## Al7 N12 Sc18 [P6̄2m, no. 189]
r²SCAN results
volume of the unit cell: 532.1 Å³
number of formula units Z: 1

## Fe2 Hf1 Si2 [Pbcm, no. 57]
r²SCAN results
unit cell volume (20 atoms): 263.0 Å³
volume per atom: 13.15 Å³

## wurtzite GaP
LDA results
volume of the unit cell: 78.53 Å³
number of formula units Z: 2

## B1 Cs1 K2 P2 [I4/mmm, no. 139]
r²SCAN+rVV10 results
unit-cell volume (Z = 2): 402.1 Å³

## Ca4 O20 Si4 Sn3 Ti1 [P1̄, no. 2]
r²SCAN results
unit cell volume: 386.2 Å³
number of atoms in the cell: 32
volume per atom: 12.07 Å³

## Bi2 Mn2 Pd1 [C2/m, no. 12]
r²SCAN+rVV10 results
cell volume (20 atoms): 423.8 Å³

## Ga1 In2 N4 Sb1 [P3m1, no. 156]
GGA-PBEsol results
unit cell volume (8 atoms): 121.0 Å³

## Cr1 O2 [Pnma, no. 62]
r²SCAN results
volume of the unit cell: 123.8 Å³
number of atoms in the cell: 12

## Nb1 O4 Ti1 [P4/mmm, no. 123]
GGA-PBEsol results
unit cell volume (6 atoms): 57.80 Å³

## aluminate sodalite Ca₄Al₆WO₁₆ [I4̄3m, no. 217]
HSEsol results
unit-cell volume: 808.9 Å³
number of atoms in the cell: 54

## Ba1 Cl1 Mg1 P1 [P4/nmm, no. 129]
MACE-MPA-0 (machine-learned potential) results
volume of the conventional unit cell: 214.1 Å³
number of atoms in the cell: 8

## N4 Nb1 Sc2 Ti1 [P2/m, no. 10]
r²SCAN results
volume of the conventional unit cell: 84.88 Å³
number of atoms in the cell: 8

## hcp Tm
CHGNet 0.3.0 (machine-learned potential) results
volume of the unit cell (2 atoms): 60.24 Å³

## Al4 Gd1 Y1 [F4̄3m, no. 216]
HSE results
unit-cell volume: 490.8 Å³
number of atoms in the cell: 24

## Ir1 Rh2 Sc3 Sn3 [P6̄2m, no. 189]
r²SCAN results
unit cell volume: 170.1 Å³
number of atoms in the cell: 9

## D022-TiGa3 [I4/mmm]
PET-MAD-S 1.6 (machine-learned potential) results
unit cell volume (Z = 2): 123.6 Å³